r2SCAN meta-GGA run on NbV5 (P-3m1) finished: volume of the unit cell (Z = 1) = 84.62 Å³
r2SCAN meta-GGA run on tetragonal ZrPd4As2 (zirconium palladium arsenide) (P4_2/mnm) finished: volume of the unit cell = 231.4 Å³, number of formula units Z = 2, volume per atom = 16.53 Å³
r2SCAN meta-GGA run on trigonal Na3ScV2O8 (sodium scandium vanadium oxide) (P-3m1) finished: volume of the unit cell (14 atoms) = 186.6 Å³
r2SCAN meta-GGA run on monoclinic CaYbCN2Cl2 (Cm) finished: volume of the unit cell = 254.0 Å³, number of formula units Z = 2, volume per atom = 18.14 Å³
HSE06 hybrid DFT run on Ir2PbGa2 (P63/mmc) finished: volume of the unit cell = 184.3 Å³, number of formula units Z = 2
r2SCAN meta-GGA run on tetragonal Ag2LiPO4 (I-4) finished: volume of the unit cell = 195.7 Å³, number of formula units Z = 2, volume per atom = 12.23 Å³
r2SCAN meta-GGA run on tetragonal Ni2Mn2SbAs (I-42d) finished: volume of the unit cell = 381.1 Å³, number of atoms in the cell = 24
PET-OMat-S+D3(BJ) (machine-learned potential) run on orthorhombic ordered Cd0.5Zn0.5S (Pmn2_1) finished: volume of the unit cell (8 atoms) = 177.2 Å³, volume per atom = 22.15 Å³